When Mo4PdSi5 in P4/mmm is calculated with r2SCAN+SOC, the V/N is 13.9 Å3/atom.
We ran DD-r2SCANH with spin-orbit coupling on In3GaN4 in Cm and found that its theoretical band-gap energy is 1.04 eV.